1. Y6Rh2C (space group P21/c): r²SCAN E_form -0.6 eV/atom
2. C5H9N2O8Y (space group C2221): HSE calculated energy band gap 6.4 eV
3. Al3AgAs2Se2 (space group P-4m2), antisite arsenic on the selenium sublattice (AsSe): r2SCAN with HSE06 band edges (remark: further charges may be stable) (1-/0) charge transition level above the VBM 1.15 eV, (1-/0) charge transition level below the CBM 0.92 eV
4. Ca11Si9As16 (space group P1): HSE calculated energy band gap 1.2 eV